Calculated properties

MACE-MPA-0 (machine-learned potential) gives CuPt-ordered InGaAs2 (No. 160) a unit cell volume (hexagonal axes) of 321.9 Å³, a number of formula units Z of 3 and a volume per atom of 26.83 Å³.
r²SCAN predicts that monoclinic Cd2Sn2PSb3 (No. 5) has a cell volume V of 517.8 Å³ and a number of formula units Z of 2.
MACE-MPA-0 (machine-learned potential) gives rhombohedral NbV2C2 (No. 166) a volume of the conventional unit cell (hexagonal axes, Z = 3) of 167.1 Å³.
r2SCAN+rVV10 gives triclinic In13Ge2B2As15S64 (No. 1) a unit cell volume of 2357 Å³, a number of formula units Z of 1 and a volume per atom of 24.55 Å³.
LDA gives BaZnGa2Al (I-4m2) a cell volume V of 208.9 Å³ and a number of formula units Z of 2.
LDA gives tetragonal platinum(II) sulfide a cell volume V of 71.80 Å³, a number of atoms in the cell of 4 and a volume per atom of 17.95 Å³.
r²SCAN predicts that MoCu3 (Pmmm) has a unit cell volume (Z = 1) of 50.45 Å³ and a volume per atom of 12.61 Å³.
MACE-MPA-0 (machine-learned potential) gives CoNiGeSi (Pmc21) a unit cell volume of 101.0 Å³ and a number of formula units Z of 2.
r²SCAN gives orthorhombic Ta2BeB3 (No. 69) a cell volume V (48 atoms) of 453.6 Å³ and a volume per atom of 9.450 Å³.
r2SCAN+D3(BJ) gives monoclinic AlGa3GeSb2Te (No. 8) a volume of the conventional unit cell of 438.5 Å³ and a number of formula units Z of 2.
GGA-PBEsol gives rhombohedral ordered Cs0.5K0.5NbO3 (No. 160) a unit cell volume (hexagonal axes, 30 atoms) of 413.1 Å³ and a volume per atom of 13.77 Å³.
PET-OMat-S (machine-learned potential) predicts that cubic Sr2ZrMnO6 (No. 225) (remark: not the ground state) has a volume of the unit cell of 511.6 Å³ and a number of formula units Z of 4.
MACE-MPA-0 (machine-learned potential) predicts that hexagonal CuIn (No. 194) has a unit cell volume of 77.49 Å³ and a number of formula units Z of 2.
GGA-PBEsol gives CoGe2 (C2/m) a cell volume V of 168.9 Å³ and a number of atoms in the cell of 12.
r²SCAN gives cubic CoAl3 (No. 221) a unit cell volume (4 atoms) of 53.04 Å³.
GGA-PBEsol predicts that monoclinic In8Se3S (No. 8) has a volume of the unit cell of 609.8 Å³ and a number of formula units Z of 2.
PET-MAD-S 1.6 (machine-learned potential) gives monoclinic In2Al6As6BiSb (No. 8) a cell volume (32 atoms) of 837.8 Å³.
r2SCAN+D3(BJ) gives hexagonal SrCuSi (No. 187) a unit cell volume of 66.66 Å³ and a number of formula units Z of 1.
HISS gives Hf2MoC3 (C2/m) a unit cell volume (12 atoms) of 137.5 Å³.
PET-OMat-S (machine-learned potential) predicts that tetragonal ScGaAlN3 (No. 107) has a unit cell volume (Z = 2) of 120.5 Å³.
rigid-ion Morse (force field) gives orthorhombic SnSi2O6 (No. 21) a unit cell volume (Z = 2) of 302.5 Å³.
LDA predicts that orthorhombic Cd3STe2 (No. 44) has a conventional cell volume of 358.0 Å³ and a number of formula units Z of 2.
PET-OMat-S (machine-learned potential) gives Hf6Bi2As (P-62m) a unit-cell volume (Z = 1) of 198.2 Å³.
vdW-DF3-opt2 gives Pb2ZnO2Cl2 (C2/m) a conventional cell volume (Z = 2) of 279.5 Å³.